Calculated properties

Sc2PdAu (P4/mmm, No. 123) by r²SCAN → cell volume (Z = 1) 74.52 Å³, volume per atom 18.63 Å³
HfTiSe4 (P2/m) by r²SCAN+D3(BJ)+SOC → cell volume 141.1 Å³, number of formula units Z 1, volume per atom 23.51 Å³
plutonium(III) oxide (Pu2O3) (P-3m1, No. 164) by r²SCAN+U → cell volume 75.65 Å³, number of formula units Z 1
Zn3S2Se (P3m1, No. 156) by PET-OMAD-S+D3(BJ) (machine-learned potential) → cell volume (6 atoms) 117.8 Å³
LN (LiNbO3) (C2/m, No. 12) by r²SCAN → cell volume 692.8 Å³, number of atoms in the cell 40
alpha-mercuric sulfide by r²SCAN+D4+SOC → cell volume 146.4 Å³, number of atoms in the cell 6, volume per atom 24.41 Å³
Si2GeC (Cm) by LDA → cell volume 104.9 Å³, number of atoms in the cell 8
Ti2NbSb (P4/mmm) by PBEsol → cell volume (4 atoms) 70.34 Å³